First-principles data

compound  symmetry  case  functional  remark  E_form [eV/atom]
Cs2AgPmCl6  Fm-3m  -  r²SCAN+rVV10  -  -2.21
Pd2Ag5Ga  Pbam  -  r²SCAN  -  -0.17
Sr5Ag2Sn  I4/mcm  -  r²SCAN  -  -0.41
ScRuC2  P4/nmm  -  r²SCAN  -  -0.20
KGaTe2  I4/mcm  -  HSE  -  -0.82
Tl3CuAu2Cl9  P-3m1  -  r²SCAN+rVV10  -  -0.83
AgAlSiSe4  I-4  -  r²SCAN+D3(BJ)  doubtful: it includes the strain energy of another functional's geometry  -0.62
Ba3Mg4Ga4  Immm  -  r²SCAN  -  -0.32
TlHg2InBr4  P1  -  r²SCAN+rVV10  -  -0.65
AgCoS2  R-3m  -  r²SCAN  -  -0.40
Pt4In3Ga  I4/mmm  -  rev-vdW-DF2  doubtful: it includes the strain energy of another functional's geometry  -0.31
ZnRhSi2  P4/nmm  -  HSE  -  -0.39
YAu4Zn2Al  R-3m  -  r²SCAN  -  -0.50
PbZnSe2  P63mc  sheet, 1 layer  vdW-DF2  doubtful: it includes the strain energy of another functional's geometry  -0.38
Y6IrCu5  Cmmm  -  r²SCAN  -  -0.35
Fe4PdPt5  P4/mmm  -  r²SCAN  -  -0.31
Lu4AsTe3  Cmmm  -  OFR2  doubtful: it includes the strain energy of another functional's geometry  -1.33
IrAsTe  P2_13  -  r²SCAN  -  -0.50
LaGaO2S  P4mm  -  r²SCAN  -  -2.49
LaCu3As2  C2/m  -  r²SCAN  -  -0.61
ZrTiSn  I4/mmm  -  r²SCAN  -  -0.53
NbPd3Zn2  P4/mmm  -  r²SCAN  -  -0.50
Cd5S3Te2  Imm2  -  r²SCAN  -  -0.69
Pb2SrCaS4  P2/m  -  DFT-LDA  doubtful: it includes the strain energy of another functional's geometry  -1.43
Ba6RhPd2Au  R3  -  r²SCAN  -  -0.44
Rb2Fe2I7  Cm  -  r²SCAN+U+rVV10  -  -0.79
Ge3As2Te6  R-3m  -  vdW-DF3-opt2  -  -0.05
Y10PN  P2/m  -  vdW-DF3-opt1  doubtful: it includes the strain energy of another functional's geometry  -0.53
Ca2Ag2Zn  P4/mbm  -  r²SCAN  -  -0.22
Ta3W2Mo  P4/mmm  -  vdW-DF-cx  doubtful: it includes the strain energy of another functional's geometry  -0.13
PbCdUO6  P312  -  r²SCAN  -  -2.00
lanthanum scandium oxide (LaScO3)  R3c  -  DFT-LDA  doubtful: it includes the strain energy of another functional's geometry  -3.91